Computed values

As1 S3 Y4 (I4/mmm) by DFT (r2SCAN) => unit cell volume 352.5 Å³, number of atoms in the cell 16
Au1 B1 F5 (P4/n) by DFT (r2SCAN) => unit-cell volume (Z = 2) 182.7 Å³
As4 Ge1 Te7 (P-3m1) by r2SCAN+D4 => conventional cell volume (Z = 1) 335.5 Å³
Cu1 Ga2 Pt4 Re1 (R-3m) by PET-OMat-S (machine-learned potential) => unit cell volume (hexagonal axes, Z = 3) 361.5 Å³, volume per atom 15.06 Å³
Ga1 Ge1 Mn1 (P4/nmm) by PET-OMat-S (machine-learned potential) => unit cell volume (Z = 2) 90.90 Å³
As1 B2 N1 (P-4m2) by DFT-PBE => conventional cell volume (Z = 1) 38.69 Å³
Al2 Mn3 Si4 (C222) by DFT (r2SCAN) => unit cell volume (18 atoms) 213.5 Å³
cubic CsCdCl3 by DFT-PBEsol => unit-cell volume (Z = 1) 141.3 Å³, volume per atom 28.26 Å³
α-NaCoO2 by DFT-PBEsol => unit cell volume (hexagonal axes, 12 atoms) 111.1 Å³, volume per atom 9.262 Å³
RhZn5 (Immm) by DFT (r2SCAN) => unit cell volume 162.7 Å³, number of formula units Z 2
Ag2 Ge1 S3 Se1 Sr1 (P21) by PET-MAD-S 1.6 (machine-learned potential) => volume of the unit cell 374.6 Å³, number of formula units Z 2
In2PSb (P3m1) by DFT (r2SCAN) => unit cell volume 120.9 Å³, number of atoms in the cell 4, volume per atom 30.23 Å³
Ba6Bi2PN (P21/c) by r2SCAN+rVV10 => unit cell volume (Z = 2) 764.0 Å³
Cd4 S1 Se5 Zn2 (P3m1) by DFT (r2SCAN) => unit cell volume (12 atoms) 314.2 Å³
Co1 Na1 O4 Pa1 (Imma) by r2SCAN+U => unit cell volume (Z = 4) 395.6 Å³
Al2 Ga2 In1 Sb5 (R3m) by DFT-PBE => unit cell volume (hexagonal axes) 941.0 Å³, number of formula units Z 3
La2 N4 W1 (Fddd) by hybrid DFT (HSE06) => unit cell volume 948.4 Å³, number of atoms in the cell 56, volume per atom 16.94 Å³
Be1 Mg3 Se4 (R3m) by PET-OMat-S (machine-learned potential) => unit cell volume (hexagonal axes) 587.8 Å³, number of formula units Z 3
Ag1 Li1 Te1 (P-6m2) by DFT (LDA) => volume of the unit cell 71.62 Å³, number of formula units Z 1
SrPtIn4 (Cmcm) by DFT (r2SCAN) => unit cell volume 590.6 Å³, number of atoms in the cell 24
Pb7 S6 Se2 Sn1 (P2/m) by MACE-MPA-0 (machine-learned potential) => conventional cell volume (Z = 1) 443.8 Å³
Ba3PtAs4 (Immm) by r2SCAN+rVV10 => unit cell volume 478.2 Å³, number of atoms in the cell 16, volume per atom 29.89 Å³
BiSbSeTe2 (R3m) by PBE+D3(BJ) => unit cell volume (hexagonal axes) 458.2 Å³, number of formula units Z 3
Bi2 O2 S3 Sr2 (C2/m) by MACE-MPA-0 (machine-learned potential) => cell volume (18 atoms) 424.3 Å³
N3 Sc1 Zr2 (P-3m1) by DFT (r2SCAN) => volume of the unit cell (Z = 1) 70.98 Å³
Fe2 Mn1 Pt1 (R-3m) by DFT-PBEsol (remark: not the ground state) => conventional cell volume (hexagonal axes) 155.0 Å³, number of atoms in the cell 12
Cu1 Ni1 Sc1 Y1 (F-43m) by DFT (r2SCAN) => volume of the conventional unit cell 289.7 Å³, number of formula units Z 4
Al1 Cd2 In1 S4 (I-42m) by hybrid DFT (HSE06) => volume of the conventional unit cell 404.3 Å³, number of formula units Z 2
Ag1 Co1 Mg2 Zn2 (C2/m) by DFT-PBEsol => cell volume 185.3 Å³, number of formula units Z 2
Hf1 O4 Ti3 Zr4 (P3m1) by MACE-MPA-0 (machine-learned potential) => unit cell volume 175.7 Å³, number of formula units Z 1, volume per atom 14.64 Å³
Co1 Cu1 Mg2 O6 (R3) by PET-OMat-S (machine-learned potential) => conventional cell volume (hexagonal axes) 293.5 Å³, number of atoms in the cell 30
Ag4 P12 Zn1 (P21) by DFT (r2SCAN) => unit cell volume 647.0 Å³, number of atoms in the cell 34